crystal & space group & functional & remark & unit cell volume (6 atoms) [Å³] \\
\hline
AgInSn & Amm2 & PET-OMat-S (machine-learned potential) & doubtful: it relaxed to a cell whose proportions differ from the given one's by over 8% & 143.5 \\